We ran r2SCAN on ZnPdPt2O6 (Cmmm, #65) and found that its unit cell volume (Z = 2) is 223.0 Å³.